Task: estimate the hybrid DFT (HSE06) result for Er on Cu's site in Cu2S in P43212 (remark: further charges may be stable; 4f levels left out).
Answer: trap level Et − Ev (2+/0) 1.39 eV and trap depth Ec − Et (2+/0) 0.35 eV

Q: What does HSE06+D3 give for Cs2LiAgTe2 in P-4m2?
A: The volume per atom is 32 Å^3/atom.

Task: estimate the r2SCAN+U result for Br6Li2U in C2/m.
Answer: average on-site force constant of Li 17 N/m, average on-site force constant of U 207 N/m and average on-site force constant of Br 53 N/m

Task: estimate the r2SCAN+rVV10 result for Br6KPaRb in P-31c.
Answer: number of electrons in occupied 4p states per Rb atom 6.0, normalized first moment of the occupied Rb 4p projected density of states about the VBM -11.25 eV, number of electrons in occupied 3p states per K atom 6.0, normalized first moment of the occupied K 3p projected density of states about the VBM -13.94 eV, number of electrons in occupied 6d states per Pa atom 2.2 and number of electrons in occupied 5f states per Pa atom 1.8

Q: What does hybrid DFT (HSE06) give for La2O7TaY in Cmcm?
A: The computed minimum direct band gap is 5.13 eV, the computed band-gap energy (incl. SOC) is 4.91 eV and the computed lowest direct energy gap with spin–orbit effects is 5.06 eV.

Task: estimate the DFT (r2SCAN) result for AgPdP2O7 in C2.
Answer: formation energy from the elements -1.6 eV atom⁻¹

Task: estimate the DFT (r2SCAN) result for Ba2KO5Pa in Immm.
Answer: ΔE_hull 40 meV atom⁻¹, cohesive energy (E_coh) 5.96 eV atom⁻¹, D_calc 5.74 g/cm3 and formation energy with SOC -3.135 eV atom⁻¹

Q: What does r2SCAN+rVV10 give for a configurationally random alloy of B0.875Al0.125N in P6_3/mmc (remark: The cell didn't keep the structure that is given, since its atoms moved up to 1.1 Å from their sites, so its values are those of a distorted form)?
A: The ⟨B–N⟩ bond length is 1.46 Å and the ⟨Al–N⟩ bond length is 1.78 Å.

Q: What does rev-vdW-DF2 give for C2GeSi in P-6m2 (at 3 GPa)?
A: The lowest zone-center optical phonon frequency (negative if imaginary) is 56.54 cm^-1, the Tr(κL)/3 at 300 K is 40.46 W m⁻¹ K⁻¹, the lattice thermal conductivity κ⊥ (normal to c) at 300 K is 58.82 W m⁻¹ K⁻¹, the κL along the c axis at 300 K is 3.734 W m⁻¹ K⁻¹ and the direction-averaged lattice contribution to the thermal conductivity at 300 K with every element isotopically pure is 42.59 W m⁻¹ K⁻¹.

Q: What does r2SCAN shifted to the HSE06 gap give for Ca10V6O25 in P-6?
A: The ordinary index no at 589 nm (E ⊥ c) is 1.95 and the c-axis refractive index at 589 nm is 1.94.

Q: What does r2SCAN+rVV10 give for a TiN (100)/BaHBr (001) stack?
A: The minimum distance across the interface d_min is 3.14 Å and the dipole potential step across the interface is -0.136 eV.

Q: What does r2SCAN+U give for Ba4Co3GdO12 in Cm?
A: The electron effective mass m* is 11.00 m0.

Task: estimate the r2SCAN shifted to the HSE06 gap result for AuCs3Ge4 in Pmmn.
Answer: long-wavelength index of refraction 2.94, high-frequency dielectric constant 8.67, refractive index n (λ = 589 nm) 3.29, Δn (long-wavelength limit) 0.875, Δn at 589 nm 0.952 and E_onset (direct absorption, α = 1/μm) 1.45 eV

Task: estimate the DFT (r2SCAN) result for a neutral vacant zinc site in KPZn in P6_3/mmc (Zn-rich).
Answer: formation enthalpy 2.7 eV

Q: What does DFT (r2SCAN) give for InNb6Si in Pm-3?
A: The number of electrons in occupied 3p states per Si atom is 2.8 and the occupied Si 3p band center relative to the Fermi level is -3.27 eV.

Q: What does r2SCAN with spin–orbit coupling give for AgAuS in P2_1/m (remark: The undoped crystal's own electrons and holes change the coefficient by 10 μV/K or more up to 10¹⁸ per cm³ at 600 K and up to 10¹⁹ at 900 K, and the second set's often at heavier doping and lower temperature too. Those values, of which some even have their sign reversed, hang on the gap, and on giving electrons and holes the same relaxation time. r2SCAN usually makes a gap too narrow. HSE06 gives these bands a gap of 0.75 eV)?
A: The intrinsic thermopower at 300 K with a scattering rate proportional to the density of states is -541 μV K⁻¹, the intrinsic thermopower at 600 K with a scattering rate proportional to the density of states is -314 μV K⁻¹ and the intrinsic thermopower at 900 K with a scattering rate proportional to the density of states is -229 μV K⁻¹.